Computed values

We ran r2SCAN+rVV10 on Mg$_3$AgSe$_4$ in No. 221 and found that its smallest principal value of ħω_p is 3.29 eV, its principal plasma energy ratio ħω_p,mid/ħω_p,max is 1, its solar absorptance of a flat surface is 70 %, its light transmittance τ$_v$ of a layer of thickness 10 nm under daylight illumination is 85 %, its plasmonic figure of merit −ε′/ε″ at 633 nm is 0.00 and its optical reflectance for 633 nm light is 12 %.